DFT results

Q: What does r2SCAN give for Sc6SbS4 (Cmcm, no. 63)?
A: The volume of the conventional unit cell is 852.7 Å³ and the number of atoms in the cell is 44.

Q: What does r2SCAN give for SrY2BiSe6 (P6_3/mcm, no. 193)?
A: The volume of the conventional unit cell (20 atoms) is 650.2 Å³.

Q: What does r2SCAN give for copper germanide (Cu3Ge) (P6_3/mmc, no. 194)?
A: The volume of the conventional unit cell (8 atoms) is 99.04 Å³ and the volume per atom is 12.38 Å³.

Q: What does r2SCAN give for Mg6PdCd2 (P-62m)?
A: The volume of the conventional unit cell is 182.8 Å³ and the number of atoms in the cell is 9.

Task: estimate the r2SCAN result for Hg3Mg3ZnSe7 (R3).
Answer: volume of the conventional unit cell (hexagonal axes, Z = 3) 1135 Å³

Q: What does r2SCAN give for SLAO (SrLaAlO4) (I4mm, no. 107)?
A: The volume of the conventional unit cell is 177.4 Å³ and the number of atoms in the cell is 14.

Task: estimate the HISS result for AuAlSe2 (C2/m, no. 12).
Answer: volume of the conventional unit cell 181.2 Å³ and number of formula units Z 2

Task: estimate the OFR2 result for YOsGe3 (I4mm, no. 107).
Answer: volume of the conventional unit cell (10 atoms) 189.9 Å³

Task: estimate the r2SCAN+rVV10 result for ordered Ta0.5Nb0.5O2Cl (P2_1/m, no. 11).
Answer: volume of the conventional unit cell (16 atoms) 252.5 Å³

Task: estimate the r2SCAN+D4 result for AlSe6Br3 (P-1).
Answer: volume of the conventional unit cell 658.4 Å³ and number of atoms in the cell 20

Q: What does r2SCAN give for RaEuHfSnO6 (F-43m, no. 216)?
A: The volume of the conventional unit cell (40 atoms) is 568.8 Å³ and the volume per atom is 14.22 Å³.

Q: What does r2SCAN give for Rh2Zn3Sn2 (P6_3/mmc, no. 194)?
A: The volume of the conventional unit cell (Z = 2) is 243.7 Å³.

Q: What does MACE-MPA-0 (machine-learned potential) give for Y4BiAsO4 (Cmmm, no. 65)?
A: The volume of the conventional unit cell is 391.1 Å³ and the number of formula units Z is 2.

Task: estimate the revTPSS result for perovskite potassium magnesium trifluoride.
Answer: volume of the conventional unit cell (5 atoms) 64.55 Å³

Task: estimate the PBE result for HgZnTe2 (P-4m2).
Answer: volume of the conventional unit cell 131.1 Å³ and number of atoms in the cell 4

Task: estimate the r2SCAN+rVV10 result for Janus SnSSe (P3m1, no. 156).
Answer: volume of the conventional unit cell 73.94 Å³ and number of formula units Z 1

Q: What does SevenNet-l3i5 (machine-learned potential) give for sodium hydrogen difluoride (NaHF2) (Pnnm, no. 58)?
A: The volume of the conventional unit cell is 93.02 Å³ and the number of atoms in the cell is 8.

Q: What does r2SCAN give for Ba9Pb16Zr6Ti2O25Se2S14 (Fmm2, no. 42)?
A: The volume of the conventional unit cell is 5941 Å³ and the number of atoms in the cell is 296.

Task: estimate the HSE06 result for Al3B3P4As2 (P3m1, no. 156).
Answer: volume of the conventional unit cell (Z = 1) 199.3 Å³ and volume per atom 16.60 Å³

Task: estimate the LDA result for CdIn4As4Se (R3m, no. 160).
Answer: volume of the conventional unit cell (hexagonal axes) 833.2 Å³ and number of atoms in the cell 30

Task: estimate the PET-MAD-S 1.6 (machine-learned potential) result for CdAgZn (P-6m2, no. 187).
Answer: volume of the conventional unit cell (3 atoms) 52.46 Å³ and volume per atom 17.49 Å³

Q: What does PBE give for Hf4PtCd (C2/m, no. 12)?
A: The volume of the conventional unit cell (Z = 2) is 248.3 Å³.

Q: What does PET-OMat-S (machine-learned potential) give for Au3Pd4 (I4/mmm, no. 139)?
A: The volume of the conventional unit cell (14 atoms) is 231.3 Å³ and the volume per atom is 16.52 Å³.

Task: estimate the PBE result for ScF3 (Pm-3m).
Answer: volume of the conventional unit cell 67.41 Å³ and number of atoms in the cell 4